monoclinic zirconia, As incorporated on the O sublattice, 4e site (0.43, 0.17, 0.66) by r2SCAN with HSE06 band edges (remark: further charges may be stable) → ZPL (h⁺ capture at q = -1) 3.34 eV, mean energy of the phonons coupled to hole capture by a centre of charge -1 56 meV, E_em (radiative h⁺ capture, initial charge -1) 2.39 eV
K2GeSe3 in #2, interstitial H atom by r2SCAN+rVV10 with HSE06 band edges → ZPL of the conduction-band-to-defect transition (initial charge state 0) 1.47 eV, reorganization energy for electron capture by the q = 0 defect 1.41 eV
Ho2Si4CN6 in #14, vanadium incorporated on the Ho sublattice, 4e site (0.16, 0.09, 0.42) by r2SCAN with HSE06 band edges → ZPL (h⁺ capture at q = -1) 2.36 eV, Franck–Condon relaxation energy on hole trapping by the -1 charge state 0.72 eV, mean energy of the phonons coupled to hole capture by a centre of charge -1 68 meV, S (Huang–Rhys, lower bound) for h⁺ capture at q = -1 10.5, classical barrier for nonradiative hole capture in charge state -1 0.94 eV, E_em (radiative h⁺ capture, initial charge -1) 1.64 eV
dolomite-type barium titanium borate, Be incorporated on the B sublattice by r2SCAN with HSE06 band edges (remark: further charges may be stable; The perfect crystal gains by a distortion that a defect or a carrier set off in another calculation, so it is probably unstable at 0 K, and these numbers are for the undistorted form) → ZPL of the conduction-band-to-defect transition (initial charge state 0) 3.20 eV, reorganization energy for electron capture by the q = 0 defect 1.26 eV, mean phonon energy ħω for electron capture at q = 0 78 meV, lower bound on the Huang–Rhys factor S for electron capture in charge state 0 16.2, classical nonradiative multiphonon (NMP) barrier for electron capture in charge state 0 0.75 eV, photoluminescence peak energy for radiative recombination of a conduction-band electron with the defect in charge state 0 1.94 eV
orthorhombic perovskite potassium calcium fluoride, Nd incorporated on the Ca sublattice by r2SCAN with HSE06 band edges → ZPL (h⁺ capture at q = 0) 8.05 eV, Franck–Condon relaxation energy on hole trapping by the 0 charge state 2.00 eV, mean energy of the phonons coupled to hole capture by a centre of charge 0 30 meV, S (Huang–Rhys, lower bound) for h⁺ capture at q = 0 67.2, classical barrier for nonradiative hole capture in charge state 0 4.58 eV, E_em (radiative h⁺ capture, initial charge 0) 6.05 eV
KAsF6 in R-3m, Ge on As's site by r2SCAN with HSE06 band edges (remark: further charges may be stable) → ZPL of the conduction-band-to-defect transition (initial charge state 0) 4.25 eV, reorganization energy for electron capture by the q = 0 defect 2.73 eV, mean phonon energy ħω for electron capture at q = 0 54 meV, lower bound on the Huang–Rhys factor S for electron capture in charge state 0 50.6, classical nonradiative multiphonon (NMP) barrier for electron capture in charge state 0 0.21 eV, photoluminescence peak energy for radiative recombination of a conduction-band electron with the defect in charge state 0 1.52 eV
anhydrite (calcium sulfate), C incorporated on the O sublattice, on the 8f position with (x, y, z) = (0, 0.2, 0.58) by r2SCAN with HSE06 band edges → ZPL of the conduction-band-to-defect transition (initial charge state +1) 5.09 eV, reorganization energy for electron capture by the q = +1 defect 1.10 eV, mean phonon energy ħω for electron capture at q = +1 102 meV, lower bound on the Huang–Rhys factor S for electron capture in charge state +1 10.8, classical nonradiative multiphonon (NMP) barrier for electron capture in charge state +1 3.61 eV, photoluminescence peak energy for radiative recombination of a conduction-band electron with the defect in charge state +1 3.99 eV
CuAu-ordered GaAlAs2, Ga monovacancy by r2SCAN with HSE06 band edges (remark: further charges may be stable) → ZPL (h⁺ capture at q = -3) 1.16 eV, Franck–Condon relaxation energy on hole trapping by the -3 charge state 0.11 eV, mean energy of the phonons coupled to hole capture by a centre of charge -3 23 meV, S (Huang–Rhys, lower bound) for h⁺ capture at q = -3 4.9, classical barrier for nonradiative hole capture in charge state -3 2.41 eV, E_em (radiative h⁺ capture, initial charge -3) 1.05 eV
Y4Zr3O12 in #2, antisite Y on the Zr sublattice, 2i position, fractional coordinates 0.15, 0.6, 0.33 by r2SCAN with HSE06 band edges → ZPL of the conduction-band-to-defect transition (initial charge state 0) 4.82 eV, reorganization energy for electron capture by the q = 0 defect 1.30 eV, mean phonon energy ħω for electron capture at q = 0 52 meV, lower bound on the Huang–Rhys factor S for electron capture in charge state 0 24.9, classical nonradiative multiphonon (NMP) barrier for electron capture in charge state 0 2.39 eV, photoluminescence peak energy for radiative recombination of a conduction-band electron with the defect in charge state 0 3.52 eV
β-silicon nitride in #176, Al incorporated on the Si sublattice by HSE06 (remark: further charges may be stable) → ZPL of the conduction-band-to-defect transition (initial charge state 0) 5.12 eV, reorganization energy for electron capture by the q = 0 defect 0.84 eV, mean phonon energy ħω for electron capture at q = 0 89 meV, lower bound on the Huang–Rhys factor S for electron capture in charge state 0 9.5, classical nonradiative multiphonon (NMP) barrier for electron capture in charge state 0 5.46 eV, photoluminescence peak energy for radiative recombination of a conduction-band electron with the defect in charge state 0 4.28 eV
alpha-alumina in #167, Ru incorporated on the Al sublattice by r2SCAN with HSE06 band edges (remark: further charges may be stable) → ZPL (h⁺ capture at q = -1) 4.59 eV, Franck–Condon relaxation energy on hole trapping by the -1 charge state 1.17 eV, mean energy of the phonons coupled to hole capture by a centre of charge -1 85 meV, S (Huang–Rhys, lower bound) for h⁺ capture at q = -1 13.9, classical barrier for nonradiative hole capture in charge state -1 2.49 eV, E_em (radiative h⁺ capture, initial charge -1) 3.42 eV
Sr3GeO5 in P4/ncc, Al on Ge's site by r2SCAN with HSE06 band edges (remark: further charges may be stable) → ZPL of the conduction-band-to-defect transition (initial charge state 0) 3.54 eV, reorganization energy for electron capture by the q = 0 defect 1.09 eV, mean phonon energy ħω for electron capture at q = 0 38 meV, lower bound on the Huang–Rhys factor S for electron capture in charge state 0 29.0, classical nonradiative multiphonon (NMP) barrier for electron capture in charge state 0 1.38 eV, photoluminescence peak energy for radiative recombination of a conduction-band electron with the defect in charge state 0 2.45 eV
SrGa2Ge2O8 in P21/c, N on O's site, site 4e at 0.26 0.63 0.0 by r2SCAN with HSE06 band edges (remark: further charges may be stable) → ZPL (h⁺ capture at q = -1) 3.01 eV, Franck–Condon relaxation energy on hole trapping by the -1 charge state 1.33 eV, mean energy of the phonons coupled to hole capture by a centre of charge -1 52 meV, S (Huang–Rhys, lower bound) for h⁺ capture at q = -1 25.5, classical barrier for nonradiative hole capture in charge state -1 0.53 eV, E_em (radiative h⁺ capture, initial charge -1) 1.68 eV
aluminum vanadate in #2, F incorporated on the O sublattice, 2i position, fractional coordinates 0.25, 0.8, 0.53 by r2SCAN with HSE06 band edges (remark: further charges may be stable) → ZPL (h⁺ capture at q = 0) 2.81 eV, Franck–Condon relaxation energy on hole trapping by the 0 charge state 1.05 eV, mean energy of the phonons coupled to hole capture by a centre of charge 0 84 meV, S (Huang–Rhys, lower bound) for h⁺ capture at q = 0 12.4, classical barrier for nonradiative hole capture in charge state 0 0.75 eV, E_em (radiative h⁺ capture, initial charge 0) 1.77 eV
gallium niobate in #12, Si incorporated on the Ga sublattice by r2SCAN with HSE06 band edges (remark: further charges may be stable) → ZPL (h⁺ capture at q = 0) 4.46 eV, Franck–Condon relaxation energy on hole trapping by the 0 charge state 0.92 eV, mean energy of the phonons coupled to hole capture by a centre of charge 0 84 meV, S (Huang–Rhys, lower bound) for h⁺ capture at q = 0 11.0, classical barrier for nonradiative hole capture in charge state 0 3.40 eV, E_em (radiative h⁺ capture, initial charge 0) 3.54 eV
TaVO5 in P21/c, interstitial H by r2SCAN with HSE06 band edges (remark: further charges may be stable) → ZPL (h⁺ capture at q = 0) 3.19 eV, Franck–Condon relaxation energy on hole trapping by the 0 charge state 0.91 eV, mean energy of the phonons coupled to hole capture by a centre of charge 0 102 meV, S (Huang–Rhys, lower bound) for h⁺ capture at q = 0 9.0, classical barrier for nonradiative hole capture in charge state 0 1.42 eV, E_em (radiative h⁺ capture, initial charge 0) 2.28 eV
MgCdTeSe in #160, Co incorporated on the Mg sublattice by r2SCAN+rVV10 with HSE06 band edges → ZPL (h⁺ capture at q = -1) 1.45 eV, Franck–Condon relaxation energy on hole trapping by the -1 charge state 0.19 eV, mean energy of the phonons coupled to hole capture by a centre of charge -1 22 meV, S (Huang–Rhys, lower bound) for h⁺ capture at q = -1 8.7, classical barrier for nonradiative hole capture in charge state -1 2.02 eV, E_em (radiative h⁺ capture, initial charge -1) 1.25 eV
chalcopyrite-type zinc silicon phosphide, Si monovacancy by r2SCAN with HSE06 band edges (remark: further charges may be stable) → ZPL of the conduction-band-to-defect transition (initial charge state +1) 1.14 eV, reorganization energy for electron capture by the q = +1 defect 0.47 eV, mean phonon energy ħω for electron capture at q = +1 28 meV, lower bound on the Huang–Rhys factor S for electron capture in charge state +1 16.7, classical nonradiative multiphonon (NMP) barrier for electron capture in charge state +1 0.24 eV, photoluminescence peak energy for radiative recombination of a conduction-band electron with the defect in charge state +1 0.67 eV
sodium tetrasulfide in #122, N incorporated on the S sublattice, 16e site (0.12, 0.65, 0.65) by r2SCAN with HSE06 band edges → ZPL (h⁺ capture at q = -1) 1.98 eV
La(CO3)F in P-62m, Ca on La's site by r2SCAN with HSE06 band edges (remark: further charges may be stable; The perfect crystal gains by a distortion that a defect or a carrier set off in another calculation, so it is probably unstable at 0 K, and these numbers are for the undistorted form) → ZPL of the conduction-band-to-defect transition (initial charge state 0) 5.35 eV, reorganization energy for electron capture by the q = 0 defect 1.35 eV, mean phonon energy ħω for electron capture at q = 0 85 meV, classical nonradiative multiphonon (NMP) barrier for electron capture in charge state 0 2.94 eV, photoluminescence peak energy for radiative recombination of a conduction-band electron with the defect in charge state 0 3.99 eV, PL FWHM (300 K, electron capture, initial charge 0) 0.83 eV
Y(SeO3)F in #11, O monovacancy, 2e site (0.08, 0.25, 0.48) by r2SCAN with HSE06 band edges (remark: further charges may be stable) → ZPL of the conduction-band-to-defect transition (initial charge state +1) 3.43 eV, reorganization energy for electron capture by the q = +1 defect 1.13 eV, mean phonon energy ħω for electron capture at q = +1 68 meV, lower bound on the Huang–Rhys factor S for electron capture in charge state +1 16.6, classical nonradiative multiphonon (NMP) barrier for electron capture in charge state +1 1.17 eV, photoluminescence peak energy for radiative recombination of a conduction-band electron with the defect in charge state +1 2.30 eV
MgAl2O4 in Cmcm, Cr on Mg's site by r2SCAN with HSE06 band edges → ZPL (h⁺ capture at q = 0) 3.85 eV, Franck–Condon relaxation energy on hole trapping by the 0 charge state 1.45 eV, mean energy of the phonons coupled to hole capture by a centre of charge 0 68 meV, S (Huang–Rhys, lower bound) for h⁺ capture at q = 0 21.3, classical barrier for nonradiative hole capture in charge state 0 0.99 eV, E_em (radiative h⁺ capture, initial charge 0) 2.40 eV
C28H16Cu2FeN12 in #2, Si incorporated on the N sublattice, 2i position, fractional coordinates 0.12, 0.09, 0.86 by r2SCAN+rVV10 with HSE06 band edges → ZPL (h⁺ capture at q = -1) 1.43 eV, Franck–Condon relaxation energy on hole trapping by the -1 charge state 0.16 eV, mean energy of the phonons coupled to hole capture by a centre of charge -1 68 meV, S (Huang–Rhys, lower bound) for h⁺ capture at q = -1 2.3, classical barrier for nonradiative hole capture in charge state -1 2.60 eV, E_em (radiative h⁺ capture, initial charge -1) 1.28 eV
6H-silicon carbide in #186, Co incorporated on the Si sublattice, Wyckoff site 2b, x = 1/3, y = 2/3, z = 0.17 by r2SCAN with HSE06 band edges → ZPL of the conduction-band-to-defect transition (initial charge state +1) 1.57 eV, reorganization energy for electron capture by the q = +1 defect 0.34 eV, mean phonon energy ħω for electron capture at q = +1 85 meV, lower bound on the Huang–Rhys factor S for electron capture in charge state +1 4.0, classical nonradiative multiphonon (NMP) barrier for electron capture in charge state +1 1.11 eV, photoluminescence peak energy for radiative recombination of a conduction-band electron with the defect in charge state +1 1.23 eV
Mg3TeSe2 in Cc, V on Mg's site, site 4a at 0.03 0.41 0.02 by r2SCAN+rVV10 with HSE06 band edges → ZPL of the conduction-band-to-defect transition (initial charge state +1) 1.70 eV, reorganization energy for electron capture by the q = +1 defect 0.39 eV, mean phonon energy ħω for electron capture at q = +1 28 meV, lower bound on the Huang–Rhys factor S for electron capture in charge state +1 14.0, classical nonradiative multiphonon (NMP) barrier for electron capture in charge state +1 1.11 eV, photoluminescence peak energy for radiative recombination of a conduction-band electron with the defect in charge state +1 1.31 eV
cubic indium oxide, interstitial Cl atom by r2SCAN with HSE06 band edges (remark: further charges may be stable) → ZPL (h⁺ capture at q = -1) 1.81 eV, Franck–Condon relaxation energy on hole trapping by the -1 charge state 0.70 eV, mean energy of the phonons coupled to hole capture by a centre of charge -1 30 meV, S (Huang–Rhys, lower bound) for h⁺ capture at q = -1 23.0, classical barrier for nonradiative hole capture in charge state -1 0.44 eV, E_em (radiative h⁺ capture, initial charge -1) 1.11 eV
zinc diarsenide in #96, Ge incorporated on the As sublattice, 8b site (0.17, 0.69, 0.45) by r2SCAN with HSE06 band edges (remark: further charges may be stable) → ZPL of the conduction-band-to-defect transition (initial charge state 0) 1.24 eV, reorganization energy for electron capture by the q = 0 defect 0.13 eV, mean phonon energy ħω for electron capture at q = 0 24 meV, lower bound on the Huang–Rhys factor S for electron capture in charge state 0 5.3, classical nonradiative multiphonon (NMP) barrier for electron capture in charge state 0 2.41 eV, photoluminescence peak energy for radiative recombination of a conduction-band electron with the defect in charge state 0 1.11 eV
BeGeN2 in #122, N monovacancy by r2SCAN with HSE06 band edges → ZPL (h⁺ capture at q = 0) 3.13 eV, Franck–Condon relaxation energy on hole trapping by the 0 charge state 0.66 eV, mean energy of the phonons coupled to hole capture by a centre of charge 0 70 meV, S (Huang–Rhys, lower bound) for h⁺ capture at q = 0 9.5, classical barrier for nonradiative hole capture in charge state 0 2.29 eV, E_em (radiative h⁺ capture, initial charge 0) 2.47 eV
cesium nitrite in #152, Na incorporated on the Cs sublattice by r2SCAN with HSE06 band edges → ZPL of the conduction-band-to-defect transition (initial charge state +1) 2.73 eV, reorganization energy for electron capture by the q = +1 defect 1.49 eV, mean phonon energy ħω for electron capture at q = +1 121 meV, classical nonradiative multiphonon (NMP) barrier for electron capture in charge state +1 0.26 eV, photoluminescence peak energy for radiative recombination of a conduction-band electron with the defect in charge state +1 1.25 eV, PL FWHM (300 K, electron capture, initial charge +1) 1.01 eV
BaSi2P2 in #105, Ge incorporated on the P sublattice by r2SCAN with HSE06 band edges → ZPL of the conduction-band-to-defect transition (initial charge state 0) 0.73 eV, reorganization energy for electron capture by the q = 0 defect 0.20 eV, mean phonon energy ħω for electron capture at q = 0 27 meV, lower bound on the Huang–Rhys factor S for electron capture in charge state 0 7.5, classical nonradiative multiphonon (NMP) barrier for electron capture in charge state 0 0.35 eV, photoluminescence peak energy for radiative recombination of a conduction-band electron with the defect in charge state 0 0.53 eV
C6H4Ag2N8 in #33, O incorporated on the N sublattice, crystallographic site 4a located at 0.15, 0.28, 0.47 by r2SCAN+rVV10 with HSE06 band edges → ZPL (h⁺ capture at q = -1) 1.84 eV, Franck–Condon relaxation energy on hole trapping by the -1 charge state 0.53 eV, mean energy of the phonons coupled to hole capture by a centre of charge -1 42 meV, E_em (radiative h⁺ capture, initial charge -1) 1.31 eV, emission linewidth at 300 K for hole capture by the -1 charge state 0.43 eV
rhombohedral aluminum fluoride, interstitial H atom by r2SCAN with HSE06 band edges → ZPL (h⁺ capture at q = 0) 6.64 eV, Franck–Condon relaxation energy on hole trapping by the 0 charge state 4.81 eV, E_em (radiative h⁺ capture, initial charge 0) 1.83 eV, emission linewidth at 300 K for hole capture by the 0 charge state 1.23 eV